Calculated properties

| crystal | symmetry | case | theory | result |
|---|---|---|---|---|
| CaAg3Si | I4mm | - | LDA | volume 19.2 A^3/atom |
| Fe(CO3)(SO4) | P-1, #2 | - | r²SCAN+U+rVV10 | C24 -1.6 GPa; C25 -0.7 GPa; C26 -8.8 GPa; C34 3.2 GPa; C35 0.6 GPa; C36 0.1 GPa |
| Sr3Cu2Ga4 (001) surface | C2/m, #12 | top layer Ga, then Sr | r2SCAN | work function φ 3.61 eV |
| Na3Ga3GeO8 | R-3m, #166 | - | r²SCAN + SOC | valence-band spin splitting Δv 0.00 meV; valence-band spin-splitting coefficient α 0.00 eV Å; energy separation of the spin-split conduction bands 0.00 meV; spin-splitting parameter α of the conduction band 0.00 eV Å |